DFT results

When OsSe2 (P42/mnm) is calculated with DFT (PBEsol), the lowest zone-center optical phonon frequency (negative if imaginary) is -40.64 cm^-1.
When rutile SnO2 (P42/mnm) (at p = 5 GPa) is calculated with DFT (PBEsol), the lowest zone-center optical phonon frequency (negative if imaginary) is 78.68 cm^-1.
We ran DFT (PBEsol) on HfNb3N4 (P-6m2) and found that its lowest zone-center optical phonon frequency (negative if imaginary) is 99.07 cm^-1, its phonon resistivity ρph perpendicular to c at room temperature is 17.76 μΩ·cm, its c-axis electron-phonon resistivity at room temperature is 92.20 μΩ·cm, its electron-phonon coupling constant λ is 0.210 and its electronic MFP λe (T = 300 K) is 12.52 nm.
We ran LDA+U on ordered Mg0.5Zn0.5O (P4/mmm) (biaxially strained by +1.5% in the (001) plane) and found that its lowest zone-center optical phonon frequency (negative if imaginary) is 180.5 cm^-1.
We ran SevenNet-0 (machine-learned potential) on HfNbB2 (R-3m) and found that its lowest zone-center optical phonon frequency (negative if imaginary) is 151.1 cm^-1.
We ran DFT-LDA on HgBeS2 (R3m) and found that its lowest zone-center optical phonon frequency (negative if imaginary) is 54.98 cm^-1.
We ran DFT (PBEsol) on TaNbGe (P3m1) and found that its lowest zone-center optical phonon frequency (negative if imaginary) is 133.2 cm^-1, its phonon resistivity ρph perpendicular to c at room temperature is 27.40 μΩ·cm, its c-axis electron-phonon resistivity at room temperature is 28.19 μΩ·cm, its electron-phonon coupling constant λ is 0.568 and its electronic MFP λe (T = 300 K) is 6.099 nm.
When CaCAs2 (R-3m) is calculated with PET-OMat-S (machine-learned potential), the lowest zone-center optical phonon frequency (negative if imaginary) is 85.11 cm^-1.
As measured, CeO2 (Fm-3m) at ambient pressure has a refractive index of 2.1 (infrared). As measured, CeO2 (fluorite, Fm-3m) at ambient pressure has an electronic permittivity of 5.31. When ceria (CeO2) (Fm-3m) (at p = 6 GPa) is calculated with DFT (PBEsol), the lowest zone-center optical phonon frequency (negative if imaginary) is 303.5 cm^-1, the direction-averaged optical dielectric constant is 7.711, the mean long-wavelength refractive index is 2.777 and the optical birefringence (extraordinary minus ordinary) is 0.000.
When zinc-blende InP (F-43m) (uniaxial strain ∥ [111]: -1%) is calculated with DFT-LDA, the lowest zone-center optical phonon frequency (negative if imaginary) is 310.8 cm^-1.
When TaNbP2 (P4/mmm) is calculated with DFT (PBEsol), the lowest zone-center optical phonon frequency (negative if imaginary) is -136.5 cm^-1.
When InPd (P-6m2) (keeping the LiPd lattice) is calculated with DFT (PBEsol), the lowest zone-center optical phonon frequency (negative if imaginary) is 150.5 cm^-1, the phonon resistivity ρph perpendicular to c at room temperature is 3.788 μΩ·cm, the c-axis electron-phonon resistivity at room temperature is 1.725 μΩ·cm, the electron-phonon coupling constant λ is 0.136 and the electronic MFP λe (T = 300 K) is 41.78 nm.